First-principles data

Within r²SCAN, the NiAs$_{2}$/6H-SiC(0001) interface is found to have an interface energy of 1.94 J/m².
Substitutional Pm on the Cu site in CuBSe$_{2}$ in Pna2$_{1}$ (at the chemical potential limit most favorable to the defect) was studied in r2SCAN with HSE06 band edges, where its formation energy with Fermi level in mid gap equals 5.18 eV.
Within r2SCAN with the coupling to phonons, LiMgGe in F-43m (spin-orbit: if heavy) is found to have a Sommerfeld coefficient γ in r2SCAN, with any correction for spin-orbit coupling of 5.74 mJ/(mol K²).
Within r2SCAN+rVV10, SrPt2Bi2 in P21/m is found to have a nearest neighbours (Pt–Bi) of 2.72 Å and a nearest neighbours (Sr–Pt) of 3.14 Å.
The (211) surface of CaLa2Te4 in I-42d was studied in r²SCAN (remark: perhaps lowered by a distortion), where its surface energy equals 0.48 J/m2.
PbMoF6 in P312 (-3% uniaxial strain along [0001]) was studied in HSE06, where its volume equals 17.7 Å³/atom.
Within r2SCAN with HSE06 band edges, substitutional Br on the Te site in marcasite-type RuTe$_{2}$ in Pnnm (at the chemical potential limit most favorable to the defect) is found to have a formation energy with Fermi level at valence band top (charge +1) of 1.11 eV, a formation energy with Fermi level at valence band top (charge 0) of 1.57 eV and a formation energy with Fermi level at valence band top (charge -1) of 2.37 eV.
Within r²SCAN, Zn$_{4}$CdSe$_{4}$S in Imm2 (300 K) is found to have a median free path (heat carriers) of 200 nm, a median speed (heat carriers) of 2.3 km/s and a median lifetime (heat carriers) of 79 ps.
MnYCsBr$_{6}$ in P312 was studied in r²SCAN, where its energy of formation equals -1.98 eV/atom.
Within r²SCAN, a (111) slab of CdNi$_{4}$Pr in F$\bar{4}$3m (top layer a half layer of Cd, then Ni and, on the other side, top layer a half layer of Cd, then 3 Ni) is found to have a mean surface energy of 1.62 J/m² and a mean tensile surface stress averaged over directions of 1.4 N/m.
I4mm BaSrTi2O6(110) [perovskite (100)] on P4/nmm PrOBr(001) was studied in r2SCAN+rVV10, where its work of separation equals 0.53 J/m², its shortest distance across equals 2.82 Å and its interface dipole equals 0.90 eV.
Ga$_{11}$Ca$_{3}$ in Immm was studied in r²SCAN, where its absorption of a small sphere in water (400 to 700 nm) equals 10 μm²/μm³ and its absorption of a small sphere in water (700 to 1350 nm) equals 4.2 μm²/μm³.